DFT results

Ge1 O8 Sn3 in Immm was studied in r²SCAN, where its total magnetic moment per formula unit equals 0.00 μB.
Within r²SCAN, Cu1 O4 Sc2 in P4/ncc (remark: not the ground state) is found to have a magnetic moment per formula unit of 1.00 μB.
Within r²SCAN, La3Tl in Pm-3m (remark: the magnetic order is undecided) is found to have a magnetic moment per formula unit of 1.06 μB.
Within HSE06, MnSc2O4 in Fd-3m is found to have a net moment per formula unit of 0.00 μB.
CrTcI7 in P42/m was studied in r²SCAN+rVV10, where its total magnetic moment per formula unit equals 0.00 μB.
B1 F4 Tl1 in Fm-3m was studied in r²SCAN, where its magnetic moment equals 0.00 μB/formula unit.
Within r²SCAN, Br8 Mg1 Na6 in Fm-3m is found to have a magnetic moment of 0.00 μB/formula unit.
Au5 Fe3 in P2/m was studied in LDA (VWN) (remark: another spin order may be lower), where its total spin moment per formula unit equals 8.42 μB.
HfZrAs2Br2 in Pmm2 was studied in r²SCAN+rVV10, where its magnetic moment equals 0.00 μB per formula unit.
Within r²SCAN, Fe2 S3 in C2/m (remark: other calculations of this phase find no net moment) is found to have a total magnetic moment of 4.98 μB per formula unit.
CrZr4NbN6 in P-3m1 was studied in HSEsol (remark: another spin order may be lower), where its total spin moment equals 2.28 μB per formula unit.
Within r²SCAN+U, F6 La1 Mn1 in Pnma is found to have a M_tot per f.u. of 0.00 Bohr magnetons.